Computed values

Task: estimate the r2SCAN meta-GGA result for Ga<sub>3</sub>Al<sub>4</sub>As<sub>4</sub>Sb<sub>3</sub> [R3m].
Answer: unit-cell volume (hexagonal axes, 42 atoms) 1067 Å³

Q: What does r2SCAN meta-GGA give for full-Heusler MgPd<sub>2</sub>Sb?
A: The unit-cell volume is 273.4 Å³, the number of atoms in the cell is 16 and the volume per atom is 17.09 Å³.

Q: What does r2SCAN meta-GGA give for LiNiCuIn [Pmmm]?
A: The unit-cell volume is 54.52 Å³ and the number of atoms in the cell is 4.

Task: estimate the PBE+U result for Pb<sub>3</sub>V<sub>2</sub>Ge<sub>4</sub>O<sub>14</sub> [P321].
Answer: unit-cell volume (Z = 1) 323.8 Å³

Q: What does HSEsol give for Pb7PtAl16Se16S16 [C2]?
A: The unit-cell volume (112 atoms) is 2679 Å³ and the volume per atom is 23.92 Å³.

Q: What does PBE+U give for K<sub>2</sub>Ni<sub>3</sub>ZrF<sub>12</sub> [R-3m]?
A: The unit-cell volume (hexagonal axes, Z = 3) is 895.9 Å³ and the volume per atom is 16.59 Å³.

Task: estimate the r2SCAN meta-GGA result for Nb3In [Pm-3n].
Answer: unit-cell volume (8 atoms) 149.5 Å³

Task: estimate the GGA-PBEsol result for CoPdAu2Sn4 [C2/m].
Answer: unit-cell volume (16 atoms) 318.8 Å³ and volume per atom 19.92 Å³